[r2SCAN+U+rVV10] Cs5FeO4 [No. 14]: total magnetic moment = 0.00 μB/formula unit
[r2SCAN+rVV10] Ba2BiTaO6 [R-3]: net magnetic moment = 0.00 μB/formula unit
[r2SCAN+rVV10] In3SnO6 [R-3]: net magnetic moment = 0.00 μB/formula unit
[DFT-r2SCAN] KI3Br2 [No. 11]: total spin moment = 0.00 μB/formula unit
[DFT-PBEsol] Ca2IrAlO6 [C2/m] (remark: another spin order may be lower): magnetic moment per formula unit = 0.78 μB
[DFT-r2SCAN] MgZn7O8 [No. 8]: net moment per formula unit = 0.00 μB
[r2SCAN+U] Pb2NiPdO6 [No. 146]: net magnetic moment = 0.00 μB/formula unit
[DFT-r2SCAN] WTiS2Te2 [P-6m2]: magnetic moment = 0.20 μB/formula unit
[DFT-r2SCAN] LiZn3 [No. 44]: magnetic moment = 0.00 μB/formula unit
[r2SCAN+rVV10] CsK4Cl5 [No. 59]: total spin moment = 0.00 μB/formula unit
[DFT-r2SCAN] V5Ge3 [No. 193]: net moment = 1.63 μB/formula unit
[DFT-r2SCAN] Co2GaPb [No. 225]: net moment per formula unit = 1.7 μB
[DFT (LDA)] Co2NiPd [P4/nmm]: total magnetic moment per formula unit = 4.27 μB
[r2SCAN+rVV10] K3AlTe3 [No. 14]: magnetic moment = 0.00 μB/formula unit
[r2SCAN+rVV10] NHCl [No. 2]: net magnetic moment = 0.00 μB per formula unit
[DFT-r2SCAN] InBN2 [No. 122]: total spin moment per formula unit = 0.00 μB
[r2SCANh] A15 V3Sn (remark: in its own antiferromagnetic order): total spin moment = 0.00 μB per formula unit
[DFT-r2SCAN] CsRb2CoF6 [No. 2] (remark: another spin order may be lower): magnetic moment = 4.0 μB per formula unit
[DFT-r2SCAN] Y2GeS [No. 166]: magnetic moment per formula unit = 0.00 μB
[DFT-PBEsol] Sr2YRuO6 [C2/m] (remark: another spin order may be lower): total magnetic moment per formula unit = 2.97 μB
[DFT-r2SCAN] sodium trichloride (NaCl3) [No. 205]: total spin moment = 0.00 μB per formula unit
[DFT-r2SCAN] MnTlAl2 [No. 139] (remark: not the ground state): total spin moment = 3.37 μB/formula unit
[DFT-r2SCAN] Ca2CuIrO6 [C2/m]: total magnetic moment = 0.00 μB/formula unit
[DFT-r2SCAN] BaCdPb3 [No. 107]: net magnetic moment = 0.00 μB/formula unit